formula	space group	method	result
C15H15FN2OS	Cc, No. 9	r2SCAN + spin-orbit coupling	spin-splitting energy ΔE (VB) 0.00 meV; spin-orbit-induced spin splitting in the conduction band 0.00 meV
Ti3ZnLa2O10	I-4m2, No. 119	r2SCAN + spin-orbit coupling	spin-splitting energy ΔE (VB) 0.00 meV; spin-orbit-induced spin splitting in the conduction band 0.00 meV
Li6NBr2Cl	I4/m, No. 87	r2SCAN + spin-orbit coupling	spin-splitting energy ΔE (VB) 0.00 meV; spin-splitting parameter α of the valence band 0.00 eV Å; spin-orbit-induced spin splitting in the conduction band 0.00 meV; linear spin-splitting coefficient of the conduction band 0.00 eV Å
BiSrO3	C2/c, No. 15	r2SCAN + spin-orbit coupling	spin-splitting energy ΔE (VB) 0.00 meV; spin-splitting parameter α of the valence band 0.00 eV Å; spin-orbit-induced spin splitting in the conduction band 0.00 meV; linear spin-splitting coefficient of the conduction band 0.00 eV Å
C14H20N2O3	C2	r2SCAN + spin-orbit coupling	spin-splitting energy ΔE (VB) 0.00 meV; spin-orbit-induced spin splitting in the conduction band 0.00 meV
C8H10O5	P21, No. 4	r2SCAN + spin-orbit coupling	spin-splitting energy ΔE (VB) 3 meV; spin-orbit-induced spin splitting in the conduction band 0.00 meV
C6H20Cl2N4O4S	C2/c	r2SCAN + spin-orbit coupling	spin-splitting energy ΔE (VB) 0.00 meV; spin-splitting parameter α of the valence band 0.00 eV Å; spin-orbit-induced spin splitting in the conduction band 0.00 meV; linear spin-splitting coefficient of the conduction band 0.00 eV Å
K2Ti(O2)F4·H2O	P21/c, No. 14	r2SCAN + spin-orbit coupling	spin-splitting energy ΔE (VB) 0.00 meV; spin-splitting parameter α of the valence band 0.00 eV Å; spin-orbit-induced spin splitting in the conduction band 0.00 meV; linear spin-splitting coefficient of the conduction band 0.00 eV Å
NaZnSbS3	P21/m	r2SCAN + spin-orbit coupling	spin-splitting energy ΔE (VB) 0.00 meV; spin-splitting parameter α of the valence band 0.00 eV Å; spin-orbit-induced spin splitting in the conduction band 0.00 meV; linear spin-splitting coefficient of the conduction band 0.00 eV Å
C11H16N2O6Zn	P1	r2SCAN + spin-orbit coupling	spin-splitting energy ΔE (VB) 0.00 meV; spin-orbit-induced spin splitting in the conduction band 0.00 meV
AuAsS	Pca21, No. 29	r2SCAN + spin-orbit coupling	spin-splitting energy ΔE (VB) 15 meV; spin-orbit-induced spin splitting in the conduction band 49 meV
ZnSrBaP2	Cmc21, No. 36	r2SCAN + spin-orbit coupling	spin-splitting energy ΔE (VB) 0.00 meV; spin-splitting parameter α of the valence band 0.09 eV Å; spin-orbit-induced spin splitting in the conduction band 0.00 meV
AsS2	C2/m, No. 12	r2SCAN + spin-orbit coupling	spin-splitting energy ΔE (VB) 0.00 meV; spin-splitting parameter α of the valence band 0.00 eV Å; spin-orbit-induced spin splitting in the conduction band 0.00 meV; linear spin-splitting coefficient of the conduction band 0.00 eV Å
Hg3OCl4	P213	r2SCAN + spin-orbit coupling	spin-splitting energy ΔE (VB) 7 meV; spin-splitting parameter α of the valence band 0.13 eV Å; spin-orbit-induced spin splitting in the conduction band 0.00 meV
MgKCsF4	I4mm, No. 107	r2SCAN + spin-orbit coupling	spin-splitting energy ΔE (VB) 0.00 meV; spin-orbit-induced spin splitting in the conduction band 0.00 meV; linear spin-splitting coefficient of the conduction band 0.07 eV Å
KSb	P21/c, No. 14	r2SCAN + spin-orbit coupling	spin-splitting energy ΔE (VB) 0.00 meV; spin-splitting parameter α of the valence band 0.00 eV Å; spin-orbit-induced spin splitting in the conduction band 0.00 meV; linear spin-splitting coefficient of the conduction band 0.00 eV Å
LiNa4At5	R-3m, No. 166	r2SCAN + spin-orbit coupling	spin-splitting energy ΔE (VB) 0.00 meV; spin-splitting parameter α of the valence band 0.00 eV Å; spin-orbit-induced spin splitting in the conduction band 0.00 meV; linear spin-splitting coefficient of the conduction band 0.00 eV Å
Mg2B2O5	P1, No. 1	r2SCAN + spin-orbit coupling	spin-splitting energy ΔE (VB) 0.00 meV; spin-orbit-induced spin splitting in the conduction band 0.00 meV
MgB2S4O16	C2/c	r2SCAN + spin-orbit coupling	spin-splitting energy ΔE (VB) 0.00 meV; spin-splitting parameter α of the valence band 0.00 eV Å; spin-orbit-induced spin splitting in the conduction band 0.00 meV; linear spin-splitting coefficient of the conduction band 0.00 eV Å
SnBi3Rb3S8	R-3m, No. 166	r2SCAN + spin-orbit coupling	spin-splitting energy ΔE (VB) 0.00 meV; spin-splitting parameter α of the valence band 0.00 eV Å; spin-orbit-induced spin splitting in the conduction band 0.00 meV; linear spin-splitting coefficient of the conduction band 0.00 eV Å
CdAgNaS2	P3m1, No. 156	r2SCAN + spin-orbit coupling	spin-splitting energy ΔE (VB) 0.00 meV; spin-splitting parameter α of the valence band 0.06 eV Å; spin-orbit-induced spin splitting in the conduction band 0.00 meV
ZrSc2Tl2Se6	C2/m, No. 12	r2SCAN + spin-orbit coupling	spin-splitting energy ΔE (VB) 0.00 meV; spin-splitting parameter α of the valence band 0.00 eV Å; spin-orbit-induced spin splitting in the conduction band 0.00 meV; linear spin-splitting coefficient of the conduction band 0.00 eV Å
YSr2KBr8	P2/m, No. 10	r2SCAN + spin-orbit coupling	spin-splitting energy ΔE (VB) 0.00 meV; spin-splitting parameter α of the valence band 0.00 eV Å; spin-orbit-induced spin splitting in the conduction band 0.00 meV; linear spin-splitting coefficient of the conduction band 0.00 eV Å
InHg2NaBr4	P1, No. 1	r2SCAN + spin-orbit coupling	spin-splitting energy ΔE (VB) 4 meV; spin-orbit-induced spin splitting in the conduction band 0.00 meV